Simulation summary

MACE-MPA-0 (machine-learned potential) run on Mg7In [P-6m2] finished: formation energy per atom = -0.03 eV atom⁻¹
r²SCAN-L run on orthorhombic Ni2Ta [Immm, #71] finished: formation energy per atom = -0.32 eV atom⁻¹